Calculated properties

When BaSrBiSbO6 (R3) is calculated with DFT (r2SCAN), the ordinary refractive index is 2.203 and the index of refraction for c-polarized light is 2.138.

We ran DFT (r2SCAN) on B₂K₃O₁₂Ta₃ (#189) and found that its ordinary refractive index is 1.950 and its index of refraction for c-polarized light is 2.006.

We ran DFT (r2SCAN) on ZnAlON (Pmc21) and found that its n (E ∥ a) is 1.999, its nb is 2.052 and its index of refraction for c-polarized light is 2.074.

When AlNO₂Zn₂ (#36) is calculated with DFT (r2SCAN), the n (E ∥ a) is 2.025, the nb is 2.025 and the index of refraction for c-polarized light is 2.043.

We ran DFT (r2SCAN) on Ba8ZrTi7O24 (I4mm) and found that its ordinary refractive index is 2.354 and its index of refraction for c-polarized light is 2.238.

When AlCaO₆ScSi (#5) is calculated with DFT (r2SCAN), the index of refraction (polarization at polar angle 77° from z, azimuth 180° from x) is 1.771, the nb is 1.782 and the index of refraction (polarization at polar angle 13° from z, azimuth 0° from x) is 1.792.

When YSnF7 (P21) is calculated with DFT (r2SCAN), the index of refraction (polarization at polar angle 85° from z, azimuth 180° from x) is 1.462, the nb is 1.470 and the index of refraction (polarization at polar angle 5° from z, azimuth 0° from x) is 1.473.

When B₄Ca₃H₁₂O₃ (#36) is calculated with DFT (r2SCAN), the n (E ∥ a) is 1.698, the nb is 1.680 and the index of refraction for c-polarized light is 1.690.

We ran DFT (r2SCAN) on Na2Mo3Te3O16 (C2) and found that its nb is 1.984, its index of refraction (polarization at polar angle 84° from z, azimuth 0° from x) is 2.061 and its index of refraction (polarization at polar angle 6° from z, azimuth 180° from x) is 2.094.

We ran DFT (r2SCAN) on AsCaSbSrZn (#36) and found that its n (E ∥ a) is 3.179, its nb is 3.096 and its index of refraction for c-polarized light is 3.069.

We ran DFT (r2SCAN) on kaolinite (Al₂H₄O₉Si₂) and found that its index of refraction (polarization at polar angle 87° from z, azimuth −148° from x) is 1.564, its index of refraction (polarization at polar angle 82° from z, azimuth −58° from x) is 1.570 and its index of refraction (polarization at polar angle 9° from z, azimuth 100° from x) is 1.579.

When ordered In₀.₅Al₀.₅Sb (#160) is calculated with r2SCAN and r2SCAN+rVV10, the ordinary refractive index is 3.462 and the index of refraction for c-polarized light is 3.474.

When Ca₃Ga₃NbO₁₄Si₂ (#150) is calculated with DFT (r2SCAN), the ordinary refractive index is 1.803 and the index of refraction for c-polarized light is 1.889.

When CdMgTe₄Zn₂ (#121) is calculated with r2SCAN and r2SCAN+rVV10, the ordinary refractive index is 2.630 and the index of refraction for c-polarized light is 2.624.

When AlGaS₅Sr₂ (#36) is calculated with DFT (r2SCAN), the n (E ∥ a) is 2.308, the nb is 2.227 and the index of refraction for c-polarized light is 2.273.

We ran DFT (r2SCAN) on monoclinic Cu₂S₃Si (#9) and found that its index of refraction (polarization at polar angle 77° from z, azimuth 0° from x) is 2.772, its nb is 2.806 and its index of refraction (polarization at polar angle 13° from z, azimuth 180° from x) is 2.852.

When ordered Mg₀.₅Zn₀.₅Te (#115) is calculated with DFT (r2SCAN), the ordinary refractive index is 2.512 and the index of refraction for c-polarized light is 2.480.

We ran DFT (r2SCAN) on C₄H₁₄Cl₂NO₈Sm (#4) and found that its nb is 1.571, its index of refraction (polarization at polar angle 76° from z, azimuth 0° from x) is 1.594 and its index of refraction (polarization at polar angle 14° from z, azimuth 180° from x) is 1.623.